Calculated properties

BaCeO3 (space group Imma) by r2SCAN meta-GGA => static dielectric constant 29.8
YSc2Ru (space group P4/mmm) by r2SCAN meta-GGA => mean Bader basin volume (Y) 31.6 Å³, mean Bader basin volume (Sc) 14.7 Å³, mean Bader basin volume (Ru) 29.8 Å³
hexagonal Ba₃AlN₃ (barium aluminum nitride) (space group P6₃/m, hexagonal), at a temperature of 300 K by r2SCAN meta-GGA => frequency below which heat is carried (50%) 34 cm-1, frequency below which heat is carried (90%) 185 cm-1
monoclinic MgBe₂Te₃ (magnesium beryllium telluride) (space group Cc, monoclinic), Pr atom occupying a Mg lattice site (Pr_Mg), at the allowed chemical potentials that minimize its formation energy by r²SCAN+rVV10 with HSE06 band edges (remark: further charges may be stable) => formation energy with Fermi level at valence band top (charge +1) 0.89 eV, formation energy with Fermi level at valence band top (charge 0) 2.83 eV, formation energy with Fermi level at valence band top (charge -1) 6.12 eV, formation energy with Fermi level at valence band top (charge -2) 8.83 eV
monoclinic NiPtZn intermetallic (space group C2/m, monoclinic) by r2SCAN meta-GGA => computed band gap 0.00 eV
monoclinic TiPd₂CuAu intermetallic (space group P2₁/m, monoclinic) by r2SCAN meta-GGA => quadrupole coupling size (Cu) 8.83 MHz, highest NQR line (Cu) 4.48 MHz
MgAg(110) [Pm3̄m]/BaTiO₃(110) [P4mm] by r²SCAN+rVV10 with HSE06 band edges (remark: this method failed a lab check: a barrier's change between two metals on one substrate) => electron barrier 0.04 eV, hole barrier 3.25 eV
rhombohedral UOSeI (space group R3m, rhombohedral) by HSE06 hybrid DFT => computed band gap 0.67 eV
CuMn2Co3O8 (space group R-3m) by PBE+U => net magnetic moment 0.00 μB per atom
MnFe3 (space group P4/mmm) by BLYP => density of states within about 0.4 eV of the Fermi level 1.101 states/eV per atom, spin polarisation near the Fermi level 38.02 %, largest spin moment on one atom 2.248 μB
hexagonal Lu₃InN₂ (lutetium indium nitride) (space group P6₃/mmc, hexagonal) by PET-OMat-S (machine-learned potential) => shear modulus (Hill average) 73.95 GPa, Young's modulus (Hill average) 180.2 GPa, elastic constant C11 220.7 GPa, elastic constant C12 57.21 GPa, elastic constant C13 51.62 GPa, elastic constant C33 198.5 GPa
Li2CoGeO4 (space group Pc) by r²SCAN+U => electrons per atom (filled shells, O 2p) 5.2, band centre from the valence band top (filled shells, O 2p) -2.99 eV